With hybrid DFT (HSE06), we obtain for B₂CaGeO₆ [R3̄] a lattice thermal conductivity along a at 300 K by the Boltzmann equation in HSE06 of 15.04 W/(m K), a lattice thermal conductivity along b at 300 K by the Boltzmann equation in HSE06 of 15.04 W/(m K), a lattice thermal conductivity along c at 300 K by the Boltzmann equation in HSE06 of 8.22 W/(m K), a free path beyond which half of the heat is carried at 300 K by the Boltzmann equation in HSE06 of 47.6 nm, a mean lattice thermal conductivity with one isotope of each element at 300 K by the Boltzmann equation in HSE06 of 13.06 W/(m K) and a share of the heat-carrying phonons' scattering that is by four-phonon collisions at 300 K by the Boltzmann equation in HSE06 of 3.7 %.